DFT results

Task: estimate the PET-OMat-S (machine-learned potential) result for HfZrO<sub>4</sub> [I-4m2].
Answer: unit cell volume 172.4 Å³ and number of formula units Z 2

Q: What does DFT (r2SCAN) give for Ir<sub>2</sub>Ta<sub>2</sub>La [I4/mmm]?
A: The cell volume V is 212.6 Å³ and the number of formula units Z is 2.

Task: estimate the DFT (r2SCAN) result for NbCoO<sub>4</sub> [I4<sub>1</sub>md].
Answer: cell volume V (Z = 4) 245.0 Å³

Q: What does rSCAN give for Ta<sub>4</sub>C<sub>2</sub>SiGe [P-6m2]?
A: The volume of the unit cell (8 atoms) is 111.5 Å³.

Task: estimate the r2SCAN+SOC result for InLuSe<sub>2</sub> [Cm].
Answer: volume of the conventional unit cell 220.4 Å³ and number of atoms in the cell 8

Q: What does DFT (LDA) give for Sn<sub>5</sub>Li<sub>13</sub> [P-3m1]?
A: The conventional cell volume (18 atoms) is 304.4 Å³.

Task: estimate the DFT (r2SCAN) result for NiMg<sub>7</sub>O<sub>8</sub> [Fm-3m].
Answer: unit cell volume (Z = 4) 592.0 Å³

Q: What does HSEsol give for Ga<sub>2</sub>Fe [Fm-3m] (remark: not the ground state; doubtful)?
A: The cell volume (Z = 4) is 171.9 Å³.